Simulation summary

* BaAu₃P [Cmcm, #63]: r²SCAN Ba-site V_zz -3.01 ×10²¹ V/m², EFG asymmetry parameter η at the Ba site 0.07, abs(C_Q) for Ba 17.2 MHz, max. NQR freq. (Ba) 8.60 MHz, P-site V_zz 2.31 ×10²¹ V/m², EFG asymmetry parameter η at the P site 0.69
* AlN, Sn_Al center: r2SCAN with HSE06 band edges free-to-bound emission linewidth at 300 K (hole capture in charge state -1) 0.67 eV
* Ca3Al2Si3O12 [Ia-3d], Pr on Ca's site, in the growth that favours it most: r2SCAN with HSE06 band edges formation energy in the +1 charge state with the Fermi level at the valence band maximum -3.79 eV, formation energy in the 0 charge state with the Fermi level at the valence band maximum 2.01 eV, formation energy in the -1 charge state with the Fermi level at the valence band maximum 8.99 eV
* SrMg4Pt [Pmma]: r²SCAN density of states at the Fermi level 0.52 per eV per atom
* Er₄Os₇Ge₆ [Im3̄m, #229]: r²SCAN ε″ (interband, 3 eV) 12, ε″ (interband, 5 eV) 13
* Mg₃(BO₃)₂ [R3̄c, #167]: HSE06 calculated minimum direct energy gap 5.95 eV, bandgap calculated with spin–orbit coupling (SOC) 5.95 eV
* Bi₄O₇ [P1̄, #2]: r²SCAN peak center of the strongest Raman line 629 cm^-1, Raman peak area percent (strongest line) 25, Raman efficiency of the strongest peak 2800 ×10⁻⁹ per cm per sr, Raman efficiency (total) 11000 ×10⁻⁹ per cm per sr, Tr(ε_∞)/3 6.09
* Cs₁₂HfSiTe₂F₁₆ [P4/mmm, #123]: r2SCAN+rVV10 K_0 25 GPa
* HfWS₂Te₂ [P6̄m2, #187]: rVV10 ΔH_f -0.73 eV per atom
* C₁₂H₁₆Cu₃N₁₆O₂ [C2/m, #12]: r2SCAN+rVV10 ΔE_hull 281 meV/atom, cohesive energy per atom 4.59 eV per atom, theoretical density 2.18 g/cm^3
* PbNiOsO6 [P312]: HSE06 maximum absolute local magnetic moment on Ni (atomic-sphere integration) 1.67 μ_B
* SrAg₂GeS₃Se [P2₁, #4]: HSE06 calculated band gap E_g 1.34 eV
* MgSiO₃ post-perovskite: HSE06 calculated band gap E_g 7.03 eV; vs measured: MgSiO3 (enstatite, Pbca): band gap = 8.8 eV (300 K, normal-incidence specular reflectance)
* Ag2InGaTe4 [I-42m]: HSE06+SOC Seebeck coefficient S_a of the undoped material at 300 K -444 μV K⁻¹, Seebeck coefficient S_a of the undoped material at 600 K -274 μV K⁻¹, Seebeck coefficient S_a of the undoped material at 900 K -205 μV K⁻¹, Seebeck coefficient along c at zero doping and T = 300 K -545 μV K⁻¹, Seebeck coefficient along c at zero doping and T = 600 K -276 μV K⁻¹, Seebeck coefficient along c at zero doping and T = 900 K -187 μV K⁻¹
* HgZn₇SeTe₇ [Pm, #6], Hg_Zn⁰ center (site 2 of 7), 32-atom supercell, referenced to the pure elements: optB88-vdW (remark: doubtful: it includes the strain energy of another functional's geometry) formation enthalpy 1.20 eV
* Sc6InGaAl4N12 [Cm]: WC (remark: doubtful: it includes the strain energy of another functional's geometry) ΔH_f -1.56 eV per atom